Calculated properties

When GdYAl6 (P-6m2, No. 187) is calculated with r2SCAN, the energy above the ground-state hull is 0.0 meV/atom, the cohesive energy Ec is 4.17 eV per atom, the DOS at EF is 0.31 per eV per atom, the band value of the electronic specific heat coefficient is 5.76 mJ/(mol K²) and the mass per unit volume is 4.28 g/cc.
We ran r2SCAN on ZrRh3Al2 (P4/mmm) and found that its energy above the ground-state hull is 52 meV/atom, its cohesive energy Ec is 5.90 eV per atom, its DOS at EF is 0.42 per eV per atom, its band value of the electronic specific heat coefficient is 5.88 mJ/(mol K²) and its mass per unit volume is 8.59 g/cc.